Computed values

* BaSiN<sub>2</sub> (#122): r2SCAN meta-GGA static dielectric constant 24.1
* Pb<sub>2</sub>PtO<sub>6</sub> (#58): r2SCAN meta-GGA energy above hull 18 meV/atom, cohesive energy 4.02 eV/atom, density 9.39 g/cm³, formation energy with spin-orbit coupling -0.828 eV/atom
* A15 V3Au (Pm-3n), -0.8% biaxial strain in the (110) plane: DFT (PBEsol) lowest optical phonon at the zone centre (negative if imaginary) 84.73 cm⁻¹
* Nb2Te6I (P21/c): r2SCAN+rVV10 mean Bader charge (Nb) 1.18 e, mean Bader charge (Te) -0.32 e, mean Bader charge (I) -0.47 e
* Na<sub>3</sub>Li<sub>2</sub>AgCl<sub>6</sub> (#12): r2SCAN + spin-orbit coupling valence spin splitting 0.00 meV, valence spin splitting coefficient α 0.00 eV Å, conduction spin splitting 0.00 meV, conduction spin splitting coefficient α 0.00 eV Å
* Rb<sub>3</sub>Sm<sub>2</sub>YO<sub>6</sub> (#12): r2SCAN meta-GGA mean Bader charge (Rb) 0.80 e, mean Bader charge (Sm) 2.11 e, mean Bader charge (Y) 2.17 e, mean Bader charge (O) -1.47 e
* Sr<sub>2</sub>Co(SeO<sub>3</sub>)<sub>3</sub> (#2): r2SCAN+U and HSE06 electronic permittivity 3.13, ionic permittivity 5.46, refractive index 1.77, birefringence 0.032, reflectance below the gap 0.077, electronic polarisability 22.5 Å³ per formula unit
* Co<sub>4</sub>Be<sub>3</sub>B (#123): r2SCAN meta-GGA colour CIELAB (L*) 77, colour CIELAB (a*) -1, colour CIELAB (b*) 2, colour CIELAB (C*) 2
* Ru(0001) on YF3(001) (β-YF3 structure): r2SCAN+rVV10 (remark: this method failed a lab check: a work of adhesion's change between two substrates) work of separation 0.82 J/m², work of adhesion (at most twice the metal's surface energy) 0.82 J/m², contact angle 138 degrees
* Ca<sub>2</sub>Fe<sub>2</sub>Si<sub>2</sub>C (#12), (100) face, outermost layer a half layer of Ca, subsurface Si: r2SCAN meta-GGA work function 3.47 eV
* TmMgGa (P-62m): r2SCAN+rVV10 density 6.82 g/cm³, energy above competing phases -35 meV/atom, states at Fermi level 0.11 per eV per atom
* Hf2Sb3Te (Cm): r2SCAN+rVV10 absorption of a small sphere in water (400 to 700 nm) 9.7 μm²/μm³, absorption of a small sphere in water (700 to 1350 nm) 5.0 μm²/μm³
* Ba<sub>4</sub>ZrAs<sub>4</sub> (#137): G0W0 with spin-orbit coupling calculated band gap 1.61 eV
* V<sub>5</sub>MnRu<sub>4</sub> (#123): r2SCAN meta-GGA absorption of a small sphere in water (400 to 700 nm) 7.9 μm²/μm³, absorption of a small sphere in water (700 to 1350 nm) 4.3 μm²/μm³
* RbReO4 (I41/a), neutral Rb vacancy, Rb-rich: r2SCAN meta-GGA formation energy 6.80 eV
* Pt<sub>2</sub>SeI<sub>2</sub> (#141): r2SCAN meta-GGA magnetic moment 0.00 μB/atom
* Sr<sub>3</sub>Pt<sub>2</sub>Si<sub>2</sub> (#71): r2SCAN meta-GGA plasma frequency 3.27 eV, rms Fermi velocity 3.98 ×10⁵ m/s, resistivity times mean free path 21.0 ×10⁻¹⁶ Ω m², lowest plasma frequency 1.47 eV, highest plasma frequency 4.87 eV, resistivity times mean free path along best axis 10.7 ×10⁻¹⁶ Ω m²
* BaMgSnS<sub>4</sub> (#43): r2SCAN+rVV10 band centre from the valence band top (filled shells, S 3p) -1.39 eV
* AgScTe<sub>2</sub>O<sub>8</sub> (#65): r2SCAN meta-GGA elastic constant (C44) 18.4 GPa, elastic constant (C55) 95.2 GPa, elastic constant (C66) 21.6 GPa
* MgAl<sub>2</sub>SiN<sub>4</sub> (#31): r2SCAN meta-GGA volume 10.5 Å³/atom
* Zr<sub>4</sub>Pt<sub>2</sub>CN (#164): DFT (PBEsol) lowest optical phonon at the zone centre (negative if imaginary) 64.17 cm⁻¹
* Y(OH)2I (P21/m): r2SCAN+rVV10 formation energy -2.07 eV/atom
* W<sub>4</sub>Cr<sub>9</sub> (#166), -2.4% isotropic strain within the (0001) plane: MACE-MPA-0 (machine-learned potential) energy relative to the unstrained cell 18.55 meV/atom, mean in-plane stress, positive in tension -9.960 GPa
* ZnZrNb<sub>2</sub>O<sub>8</sub> (#3): r2SCAN meta-GGA hole Frohlich coupling 4.10, hole polaron binding 335 meV, hole polaron mass 9.4 m_e, mean longitudinal polar phonon 77 meV